First-principles data

r2SCAN meta-GGA gives Mn2Ni3Ir3 (Pmmm) a unit cell volume of 100.5 Å³ and a number of atoms in the cell of 8.
r2SCAN meta-GGA gives W8O25 (P-4) a unit cell volume (Z = 2) of 1079 Å³.
r²SCAN+rVV10 gives TiMn5Cu3Sn (Cm) a unit cell volume (20 atoms) of 288.6 Å³ and a volume per atom of 14.43 Å³.
r²SCAN+rVV10 gives V6IrAu (Pm-3) a unit cell volume of 109.3 Å³ and a number of atoms in the cell of 8.